Simulation summary

formula & space group & system & theory & remark & result \\
\hline
cobalt carbodiimide & P6$_3$/mmc, no. 194 & - & LDA & - & lowest zone-center optical phonon frequency (negative if imaginary) 87.15 cm^-1 \\
Pm$\bar{3}$m CoGa(110)/P4/nmm SrTiN$_2$(001) junction & - & - & r2SCAN+rVV10 & this method failed a lab check: work of separation & work of separation 0.796 J/m2 \\
Mg3ZnO4 & Cm & interstitial O, in the growth that favours it most & r2SCAN with HSE06 band edges & - & E$_f$(q = +1, E$_F$ = E$_{VBM}$) 1.71 eV; E$_f$(q = 0, E$_F$ = E$_{VBM}$) 2.60 eV; E$_f$(q = -1, E$_F$ = E$_{VBM}$) 5.54 eV; E$_f$(q = -2, E$_F$ = E$_{VBM}$) 8.68 eV \\
rhombohedral lithium tantalate & - & interstitial Ni diffusion, q = 0 & RPA+ on r2SCAN's orbitals & this method missed its lab check & E$_{mig}$ (within the (0 0 1) plane) 0.59 eV \\
B1 Ir1 Rh2 Sc1 & P4/mmm, no. 123 & - & r²SCAN & - & number of electrons in occupied 3d states per Sc atom 1.7; occupied Sc 3d band centre relative to E$_F$ -2.63 eV; number of electrons in occupied 4d states per Rh atom 8.3; occupied Rh 4d band centre relative to E$_F$ -2.90 eV; number of electrons in occupied 5d states per Ir atom 8.0; occupied Ir 5d band centre relative to E$_F$ -3.15 eV \\
Au1 Pt9 Zr2 & P4/mmm, no. 123 & - & r²SCAN & - & second-order elastic constant C$_{11}$ 312 GPa; second-order elastic constant C$_{12}$ 200 GPa; second-order elastic constant C$_{13}$ 191 GPa; second-order elastic constant C$_{33}$ 313 GPa; second-order elastic constant C$_{44}$ 93.8 GPa; second-order elastic constant C$_{66}$ 112 GPa \\
Ca1 O7 Si2 V1 & C2, no. 5 & - & r2SCAN+U and HSE06 & signs depend on the cell's orientation & piezoelectric strain coefficient d$_{34}$ -11.7 pC/N; piezoelectric strain coefficient d$_{36}$ 4.0 pC/N \\
WRhPd & Imm2 & - & r2SCAN with the coupling to phonons & - & Sommerfeld constant γ from r2SCAN 5.93 mJ/(mol K²) \\
BaSr4Au2O8 & I4/mmm & Au vacancy & r2SCAN with HSE06 band edges & - & no. of unpaired e⁻ (charge +3) 0.00; no. of unpaired e⁻ (charge +2) 1; no. of unpaired e⁻ (charge 0) 1; no. of unpaired e⁻ (charge -1) 0.00; no. of unpaired e⁻ (charge -2) 1; no. of unpaired e⁻ (charge -3) 0.00 \\
CA2 & C2/c, no. 15 & O vacancy, 4e (0, 0.47, 0.25) & r2SCAN with HSE06 band edges & further charges may be stable & PL band width W(300 K) for hole capture by the 0 state 0.81 eV \\
ordered Mg$_{0.25}$Hg$_{0.75}$Se$_{0.25}$S$_{0.25}$Te$_{0.5}$ & Cm, no. 8 & - & HSE06 & doubtful: two programs disagree under PBEsol & average volume per atom 30.5 Å³ per atom \\
Ba2 O6 Re1 Yb1 & Fm$\bar{3}$m, no. 225 & - & HSE06 & - & calculated band gap 0.70 eV \\
Cu1 Ga3 Sc2 & P3m1, no. 156 & - & PBEsol & without LO-TO splitting & highest Γ-point phonon frequency 266 cm^-1 \\
Al2 As1 Bi5 In4 & P3m1, no. 156 & lattice parameters set to In$_4$Al$_2$AsSb$_5$ values & r²SCAN & - & lowest zone-center optical phonon frequency (negative if imaginary) 15.08 cm^-1 \\
mullite-type Bi$_2$Al$_4$O$_9$ & - & O vacancy, on the 4g position, fractional coordinates 0.14, 0.07, 0 & DD-RSH-CAM & further charges may be stable & trap level E$_t$ − E$_v$ (2+/+) 3.30 eV; trap depth E$_c$ − E$_t$ (2+/+) 1.92 eV; trap level E$_t$ − E$_v$ (+/0) 3.50 eV; trap depth E$_c$ − E$_t$ (+/0) 1.72 eV \\
ordered Ba$_{0.5}$Ca$_{0.5}$O & Pnma, no. 62 & - & r²SCAN & - & ε(0) 17.2 \\
Fe4 Ge2 Tm1 & P4$_2$/mnm, no. 136 & - & r²SCAN & - & number of electrons in occupied 4p states per Ge atom 3.3; occupied Ge 4p band centre relative to E$_F$ -3.62 eV \\
Dy5Tc(BO3)6 & P-1 & - & r²SCAN & - & crystallographic density D$_x$ 6.13 g/cm^3 \\
As1 Au1 Sb2 & Pmm2, no. 25 & - & r²SCAN & - & real part ε$_1$ of the complex permittivity for 633 nm light -17; Im(ε) at 633 nm 37 \\
O5 Sn2 Zn1 & Cmcm, no. 63 & F replacing O, frac. coords [0, 0.05, 0.11], Wyckoff symbol 8f & HSE06 & - & trap level E$_t$ − E$_v$ (+/0) 2.72 eV; trap depth E$_c$ − E$_t$ (+/0) 0.02 eV \\
Co3 Hf2 Ni1 & R$\bar{3}$m, no. 166 & - & r2SCAN+SOC & - & anisotropy constant K -2.22 MJ/m³; anisotropy energy E$_{ani}$ -0.38 meV per magnetic atom; spin-only magnetisation 0.46 T \\
Ag1 F6 Ru1 & P$\bar{3}$1c, no. 163 & - & r²SCAN & - & calculated minimum vertical gap between the valence and conduction bands 1.09 eV \\
As2 Ba1 Cu4 & Cmmm, no. 65 & - & r²SCAN & - & spectral reflectance R(λ) at 450 nm 38 %; spectral reflectance R(λ) at 550 nm 41 %; spectral reflectance R(λ) at 633 nm 36 %; spectral reflectance R(λ) at 650 nm 35 % \\
Cs1 F5 Mg1 Rb2 & Immm, no. 71 & - & r²SCAN & - & E(VB) − E(VB−1) 0.00 eV \\
LiPb2YTe4 & P2/m & - & r2SCAN shifted to the HSE06 gap+SOC & - & refractive index (589 nm, nearly ⊥ bc plane) 3.96; index of refraction for b-polarized light (589 nm) 4.30; refractive index (589 nm, 4° from c) 4.47 \\
Cs2 Fe1 O5 Rb4 Zn1 & Cm, no. 8 & - & r2SCAN+U & - & average Bader charge of Cs 0.78 e; average Bader charge of Rb 0.80 e; average Bader charge of Zn 1.07 e; average Bader charge of Fe 1.13 e; average Bader charge of O -1.39 e \\
Ac1 Mg1 O6 Re1 & P312, no. 149 & - & r²SCAN & - & average volume per atom 13.9 Å³ per atom \\
BiGaF6 & R-3 & - & PBE0+SOC & - & lowest zone-center optical phonon frequency (negative if imaginary) 76.40 cm^-1 \\
CsKAgSb & Ama2 & (110) surface, 5.1 Å film & PBEsol & - & valence band maximum below the vacuum level 2.31 eV \\
lutetium oxybromide & - & sheet, bilayer, parallel stacking, Br over Br & r2SCAN+D4 & - & binding energy per unit area between the two layers 0.119 J/m2 \\
pyrochlore scandium disilicate & - & - & HSE06 & - & calculated direct gap E$_g$,dir 5.783 eV \\
YPO4 & P21/c & (011) surface, ending in O over O and YP, from the bulk band edges & HSE06 & - & valence band maximum below the vacuum level 8.56 eV \\